Calculated properties

crystal, symmetry, functional, remark, onset of direct absorption at 1 per μm [eV], theoretical onset above band gap [eV], onset of direct absorption at 10 per μm [eV], direct absorption at 589 nm [per μm], efficiency of an ideal solar cell 0.5 μm thick by direct absorption [%]
Br6InPbPm, "P-31c, #163", r2SCAN+rVV10 shifted to the HSE06 gap, 4f levels left out, 3.82, 0.10, 3.92, 0.00, 0.2
MgAlO(PO4), P21/c, r2SCAN shifted to the HSE06 gap, -, 7.78, 0.81, 8.72, 0.00, 0.0
B5Be6FrNa2O15, "C2, #5", r2SCAN shifted to the HSE06 gap, -, 6.80, 0.70, 8.23, 0.00, 0.0
BaSrCaWO6, Cm, r2SCAN shifted to the HSE06 gap, -, 4.81, 0.31, 4.97, 0.00, 0.0
Cl7Mn2Rb3, "I4/mmm, #139", r2SCAN+U+rVV10 shifted to the HSE06 gap, -, 5.63, 0.18, 5.77, 0.00, 0.0
C12H8CdN8S2, "P-1, #2", r2SCAN+rVV10 shifted to the HSE06 gap, -, 4.55, 0.29, 4.74, 0.00, 0.0
BiIO2Zn, "P2_1/m, #11", r2SCAN+rVV10 shifted to the HSE06 gap, -, 3.80, 0.27, 4.19, 0.00, 0.3
C7H9NO, "P2_1/c, #14", r2SCAN+rVV10 shifted to the HSE06 gap, -, 4.22, 0.17, 4.45, 0.00, 0.0
LiMg2NpO6, "R3, #146", r2SCAN shifted to the HSE06 gap + spin-orbit coupling, -, 2.80, 0.01, 4.12, 0.00, 6.7
Br2K2N4O8Pt, "P2_1/c, #14", r2SCAN shifted to the HSE06 gap, -, 3.26, 0.16, 3.37, 0.00, 2.3
CrO6TbTe, "P-31c, #163", r2SCAN+U shifted to the HSE06 gap, 4f levels left out, 4.78, 0.30, 4.97, 0.00, 0.0
I2MnO6, "P2_1, #4", r2SCAN shifted to the HSE06 gap, -, 3.47, 0.06, 3.68, 0.00, 1.3
O11P4Sn, "Cmce, #64", r2SCAN shifted to the HSE06 gap, -, 5.84, 0.02, 6.12, 0.00, 0.0
B4BaF2O6, "Cc, #9", r2SCAN shifted to the HSE06 gap, -, 7.77, 0.80, 9.12, 0.00, 0.0
K2ZnSnSe4, I-42m, r2SCAN+rVV10 shifted to the HSE06 gap, -, 2.87, 0.15, 3.16, 0.00, 5.6
Ra2SrSc2O6, I4/mmm, r2SCAN shifted to the HSE06 gap, -, 4.90, 0.88, 5.71, 0.00, 0.0